Calculated properties

When ZrTiAs in I4/mmm is calculated with r²SCAN, the density is 6.70 g/cm³, the energy above competing phases is -86 meV/atom, the cohesive energy is 5.50 eV/atom and the states at Fermi level is 0.46 per eV per atom.

When Na5SnP3 in #14 is calculated with r²SCAN, the elastic constant (C44) is 17.3 GPa, the elastic constant (C55) is 16.7 GPa, the elastic constant (C66) is 22.2 GPa, the elastic constant (C15) is -1.5 GPa, the elastic constant (C25) is 1.9 GPa and the elastic constant (C35) is 2.1 GPa.

When ZrTi6Pb4 in #166 is calculated with r²SCAN, the resistivity times mean free path along worst axis is 73.5 ×10⁻¹⁶ Ω m².

We ran r²SCAN on KSiBO4 in #159 and found that its mean Bader charge (K) is 0.86 e, its mean Bader charge (Si) is 3.34 e, its mean Bader charge (B) is 2.47 e and its mean Bader charge (O) is -1.67 e.

We ran r2SCAN+U on Cd2PuO5 in Cmcm and found that its nearest neighbours (Pu–O) is 1.96 Å and its nearest neighbours (Cd–O) is 2.21 Å.

When La2Mg4NiAg in #38 is calculated with r²SCAN, the mean Bader basin volume (La) is 27.8 Å³, the mean Bader basin volume (Mg) is 13.5 Å³, the mean Bader basin volume (Ni) is 39.8 Å³ and the mean Bader basin volume (Ag) is 41.7 Å³.

We ran r2SCAN+rVV10 on Fr2LuInI6 in #225 and found that its formation energy is -1.41 eV per atom.

When a film of ZrN(100) [Fm-3m] on LiI(100) [Fm-3m], fit 2 is calculated with r2SCAN+rVV10 with HSE06 band edges (remark: this method failed a lab check: a barrier's change between two metals on one substrate), the electron barrier is 0.914 eV and the hole barrier is 4.05 eV.

When MgNbIrZn in #216 is calculated with SevenNet-0 (machine-learned potential), the shear modulus (Hill average) is 19.51 GPa, the Young's modulus (Hill average) is 56.08 GPa, the elastic constant C11 is 174.9 GPa, the elastic constant C12 is 134.5 GPa, the elastic constant C44 is 19.06 GPa and the Poisson's ratio (Hill average) is 0.437.

When the Ti5Si4(001) [P4_12_12]/MgO(100) [Fm-3m] interface is calculated with r2SCAN+rVV10, the shortest distance across is 1.97 Å and the interface dipole is 1.35 eV.

When Cs2NaLuAt6 in Fm-3m is calculated with r2SCAN shifted to the HSE06 gap + spin-orbit coupling, the onset of direct absorption at 10 per μm is 3.14 eV, the direct absorption at 589 nm is 0.00 per μm and the efficiency of an ideal solar cell 0.5 μm thick by direct absorption is 6.2 %.

We ran BEEF-vdW on SrPdH2 in #166 and found that its elastic Debye temperature is 207.0 K.

We ran r²SCAN on AcCrOSe2 in #12 and found that its plasma frequency is 0.80 eV, its rms Fermi velocity is 2.27 ×10⁵ m/s, its resistivity times mean free path is 213 ×10⁻¹⁶ Ω m², its lowest plasma frequency is 0.59 eV, its highest plasma frequency is 0.91 eV and its resistivity times mean free path along best axis is 184 ×10⁻¹⁶ Ω m².

When holes in the valence band of CaZnGe in #194 is calculated with r2SCAN + spin-orbit coupling (remark: The undoped crystal's own electrons and holes change the coefficient by 10 μV/K or more up to 10²⁰ per cm³ at 300 K, up to 10²⁰ at 600 K and up to 10²⁰ at 900 K, and the second set's often at heavier doping and lower temperature too. Those values, of which some even have their sign reversed, hang on the overlap, and on giving electrons and holes the same relaxation time. r2SCAN can close a real gap. HSE06 gives these bands no gap), the Seebeck coefficient at 900 K (doping 1e+18 per cm³) is -26 μV/K, the Seebeck coefficient at 900 K (doping 1e+19 per cm³) is -24 μV/K and the Seebeck coefficient at 900 K (doping 1e+21 per cm³) is 40 μV/K.

When Ho(OH)S in P21/m is calculated with r²SCAN (remark: 4f levels left out), the energy above hull is 3 meV/atom and the density is 5.85 g/cm³.

When NiGe2 in #64 is calculated with r²SCAN, the field gradient Vzz (Ni) is -1.82 ×10²¹ V/m², the field gradient's asymmetry (Ni) is 0.06, the quadrupole coupling size (Ni) is 7.12 MHz and the highest NQR line (Ni) is 3.56 MHz.